First-principles data

With SCAN+rVV10, we obtain for 1T-silicon ditelluride a unit cell volume (3 atoms) of 84.11 Å³ and a volume per atom of 28.04 Å³.
Calculations on Na2AgNdI6 (space group R3, #146) with r2SCAN+rVV10 yield a unit cell volume (hexagonal axes, 30 atoms) of 1150 Å³.
Calculations on Mg6In2C (space group P4/mmm, #123) with HSE yield a unit cell volume of 180.4 Å³ and a number of atoms in the cell of 9.
Calculations on ZrPtSi (space group F-43m) with GGA-PBEsol yield a unit cell volume (12 atoms) of 224.9 Å³ and a volume per atom of 18.74 Å³.
Calculations on Pd2NiTe6 (space group P-31m, #162) with SevenNet-0 (machine-learned potential) yield a unit cell volume (9 atoms) of 226.2 Å³.
Calculations on Zn2(BO3)(OH) (space group P2_1, #4) with r²SCAN yield a unit cell volume (Z = 2) of 188.0 Å³.
With r²SCAN, we obtain for NiPt4 (space group C2/m, #12) a unit cell volume (10 atoms) of 145.9 Å³.
Calculations on tetragonal lanthanum fluoroselenide with r²SCAN yield a unit cell volume of 123.5 Å³, a number of atoms in the cell of 6 and a volume per atom of 20.59 Å³.
Calculations on AlB5As6 (space group P-6m2, #187) with revPBE+D3(BJ) yield a unit cell volume of 216.5 Å³, a number of formula units Z of 1 and a volume per atom of 18.04 Å³.
With PET-MAD-S 1.6 (machine-learned potential), we obtain for ordered CdSe0.6Te0.4 (space group R3m, #160) a unit cell volume (hexagonal axes, 30 atoms) of 940.7 Å³.
Calculations on Hf3TiO8 (space group C222) with GGA-PBEsol yield a unit cell volume (24 atoms) of 317.2 Å³.
Calculations on AcZn2PN4 (space group I-42m, #121) with PET-OMat-S (machine-learned potential) yield a unit cell volume (16 atoms) of 203.9 Å³.
Calculations on La2OSe2 (space group Ibam, #72) with HSE yield a unit cell volume (20 atoms) of 486.4 Å³.
With r²SCAN, we obtain for SrRhFeB2 (space group I-4m2, #119) (remark: doubtful: a missing or small moment may come from starting with too little spin, or none) a unit cell volume (10 atoms) of 152.5 Å³.
With r²SCAN, we obtain for La2Ir3GaGe4 (space group P-4m2) a unit cell volume of 191.4 Å³, a number of formula units Z of 1 and a volume per atom of 19.14 Å³.
With HISS, we obtain for CrNiIrPt (space group Pmmm, #47) (remark: doubtful) a unit cell volume (Z = 1) of 55.11 Å³ and a volume per atom of 13.78 Å³.
With GGA-PBEsol, we obtain for ScRuGa5 (space group P4/mmm) a unit cell volume (Z = 1) of 116.2 Å³.
Calculations on CuCrS2 (copper chromium disulfide) (space group P-3m1, #164) with r²SCAN yield a unit cell volume of 60.40 Å³, a number of formula units Z of 1 and a volume per atom of 15.10 Å³.
Calculations on W10CuAg (space group Immm, #71) with HSE yield a unit cell volume of 378.6 Å³ and a number of formula units Z of 2.
Calculations on Cu2InAlTe4 (space group I-4) with PET-OMat-S (machine-learned potential) yield a unit cell volume of 472.7 Å³ and a number of formula units Z of 2.
With vdW-DF-cx, we obtain for Ge5Te4I2 (space group C2) a unit cell volume (22 atoms) of 632.5 Å³.
With MS2, we obtain for Pd2PtBi (space group Pmma, #51) a unit cell volume of 271.8 Å³ and a number of formula units Z of 4.
With GGA-PBEsol, we obtain for TaTi3C2 (space group P-3m1, #164) a unit cell volume of 155.4 Å³ and a number of atoms in the cell of 12.
Calculations on K2LiYF6 (space group Fm-3m, #225) with r²SCAN yield a unit cell volume (40 atoms) of 588.4 Å³ and a volume per atom of 14.71 Å³.